hybrid DFT (HSE06) predicts that BaSr2MnCl8 [P2/m, no. 10] has a sizes of the largest moments within atomic spheres (Mn) of 4.53 μB.
hybrid DFT (HSE06) predicts that Ca2MgSbO6 [P21/c] has a sizes of the largest moments within atomic spheres (O) of 0.23 μB.
hybrid DFT (HSE06) predicts that Rb2LaCeO4 [P2/m, no. 10] has a sizes of the largest moments within atomic spheres (Ce) of 0.94 μB.
hybrid DFT (HSE06) gives C6H10CuLi2O11 [P-1, no. 2] a sizes of the largest moments within atomic spheres (Cu) of 0.77 μB.